DFT results

HSE06 with spin–orbit coupling run on Bi2Ca2Se5 [P-3m1] finished: Seebeck coefficient α at 600 K without doping = -209 μV/K, Seebeck coefficient α at 900 K without doping = -164 μV/K
hybrid DFT (HSE06) run on Mg2SrBa3Si4O14 [Cm] finished: computed bandgap energy = 6.28 eV